DFT results

Formula; Symmetry; Functional; Remark; Result
D019 Co3Pt; P63/mmc; r²SCAN; metallic, and in good metals electrons carry most of the heat; "ratio of bulk modulus to shear modulus 2.37; longitudinal wave velocity 5.28 km/s; transverse wave speed cT 2.74 km/s; average acoustic velocity 3.07 km/s; θ_Debye 399 K; κ_min 1.1 W m-1 K-1"
Li3TlMg4F12; Im-3; r²SCAN shifted to the HSE06 gap; -; "refractive index extrapolated to infinite wavelength 1.52; electronic dielectric constant 2.30; optical constant n at 589 nm 1.53; Abbe number 55; direct absorption onset at α = 1 μm⁻¹ 6.95 eV; calculated offset of the absorption onset above the band gap 0.10 eV"